DFT results

At the DFT (PBEsol) level, ScRhSb (#62) shows a cell volume of 224.8 Å³, a number of formula units Z of 4 and a volume per atom of 18.73 Å³.
According to DFT (PBE), Zr4Co4BiSb3 (#215) has a cell volume (12 atoms) of 230.1 Å³ and a volume per atom of 19.18 Å³.
At the r2SCAN+rVV10 level, TmSb (#225) shows a cell volume (8 atoms) of 235.6 Å³.
At the r2SCAN meta-GGA level, TaV2C2 (#166) shows a cell volume (hexagonal axes) of 166.1 Å³ and a number of atoms in the cell of 15.
According to MACE-MPA-0 (machine-learned potential), antifluorite Li2S has a cell volume (Z = 4) of 188.2 Å³ and a volume per atom of 15.68 Å³.
According to r2SCAN meta-GGA, HgBiSb (P3m1) has a cell volume (3 atoms) of 95.67 Å³ and a volume per atom of 31.89 Å³.
According to PET-OMAD-S+D3(BJ) (machine-learned potential), HfS2Br2 (C2/m) has a cell volume (Z = 4) of 472.6 Å³.
At the DFT (PBEsol) level, Cd4CuGaO6 (#10) shows a cell volume of 145.1 Å³ and a number of atoms in the cell of 12.
According to DFT (PBEsol), Cs2PbZn2S4 (#12) has a cell volume (Z = 2) of 481.7 Å³.
At the r2SCAN meta-GGA level, Y4SnGeN2 (#187) shows a cell volume (8 atoms) of 160.1 Å³ and a volume per atom of 20.01 Å³.
At the r2SCAN meta-GGA level, Pb2VO2(SeO3)2Cl (#4) shows a cell volume (Z = 2) of 444.4 Å³ and a volume per atom of 15.87 Å³.
According to PET-OMat-S (machine-learned potential), BiS2 (#15) has a cell volume (Z = 8) of 618.2 Å³.
According to SevenNet-l3i5 (machine-learned potential), NbPbSi2Ge4 (#6) has a cell volume (Z = 2) of 347.7 Å³.
At the PET-OMat-S (machine-learned potential) level, In2Ga2N3Sb (Pm) shows a cell volume (8 atoms) of 140.7 Å³ and a volume per atom of 17.59 Å³.
According to r2SCAN meta-GGA, HfO2 (#12) has a cell volume of 261.1 Å³ and a number of atoms in the cell of 18.
According to DFT (PBEsol), InAlN2 (#160) has a cell volume (hexagonal axes) of 154.2 Å³ and a number of atoms in the cell of 12.
At the r2SCAN meta-GGA level, ZnNi(CN)4 (#132) shows a cell volume (20 atoms) of 355.2 Å³.
According to r2SCAN+rVV10, GaC (P-1) has a cell volume of 1002 Å³ and a number of atoms in the cell of 72.
According to PET-OMat-S (machine-learned potential), Ta7Nb (#12) has a cell volume of 292.2 Å³ and a number of formula units Z of 2.
According to DFT (PBE), CsRbCoAs2 (#63) has a cell volume of 647.6 Å³, a number of formula units Z of 4 and a volume per atom of 32.38 Å³.
According to rev-vdW-DF2, WTiSe4 (P-6m2) has a cell volume (Z = 1) of 127.2 Å³.
According to DFT (PBEsol), Sc3WHf3N8 (#166) has a cell volume (hexagonal axes, Z = 3) of 523.9 Å³ and a volume per atom of 11.64 Å³.
According to DFT (PBEsol), Ti4Fe2As3 (#38) has a cell volume (18 atoms) of 251.0 Å³.
At the PET-OMat-S+D3(BJ) (machine-learned potential) level, Sr2BiAsO6 (I4/m) shows a cell volume (20 atoms) of 275.9 Å³ and a volume per atom of 13.79 Å³.